Calculated properties

Calculations on Tl₂HgGeTe₄ [I4̄2m] with r²SCAN+rVV10 yield a shear modulus of 12.9 GPa and a Young's modulus of 33.5 GPa. With r²SCAN+rVV10, we obtain for Pb2AlAsO6 [R3] a shear modulus of 33 GPa and a Young's modulus of 80 GPa. Calculations on RbAlGe₂O₆ [Cmcm] with r²SCAN+rVV10 yield a shear modulus of 40 GPa and a Young's modulus of 102 GPa. Calculations on γ-TiFeH₂ [Cmmm] with DFT-r2SCAN yield a shear modulus of 88 GPa and a Young's modulus of 224 GPa. With DFT-r2SCAN, we obtain for GdCo₄B₄ [P4₂/n] a shear modulus of 123.4 GPa and a Young's modulus of 313 GPa. With DFT-r2SCAN, we obtain for Sc₄CSb₂ [I4/mmm] a shear modulus of 47 GPa and a Young's modulus of 119 GPa. With r²SCAN+rVV10, we obtain for Rb2CaSnPo4 [I-42m] a shear modulus of 9 GPa and a Young's modulus of 22 GPa. Calculations on Gd₂HfTaN₄ [P2/m] with DFT-PBE yield a shear modulus of 144.5 GPa and a Young's modulus of 354 GPa. With r²SCAN+rVV10, we obtain for SrYCuTe₃ [Cmcm] a shear modulus of 12 GPa and a Young's modulus of 34 GPa. With DFT-r2SCAN, we obtain for CeHgF₆ [P2₁/m] (spin-restricted) a shear modulus of 26.4 GPa and a Young's modulus of 70.3 GPa. Calculations on CaPd₂As₂ [I4/mmm] with DFT-r2SCAN yield a shear modulus of 30 GPa and a Young's modulus of 82 GPa. Calculations on C15 SrRh₂ with DFT-r2SCAN yield a shear modulus of 41 GPa and a Young's modulus of 110 GPa. Calculations on Y₄Cu₇Be₂Si₇ [P4mm] with DFT-PBE yield a shear modulus of 63 GPa and a Young's modulus of 159 GPa. With DFT-r2SCAN, we obtain for TaRhSi [Pnma] a shear modulus of 131.2 GPa and a Young's modulus of 336 GPa. With r²SCAN+rVV10, we obtain for KNb(AsO₄)₂ [C2/m] a shear modulus of 27 GPa and a Young's modulus of 65 GPa. With DFT-PBE, we obtain for Pd₆AlGe₂ [P6̄2m] a shear modulus of 33 GPa and a Young's modulus of 93 GPa.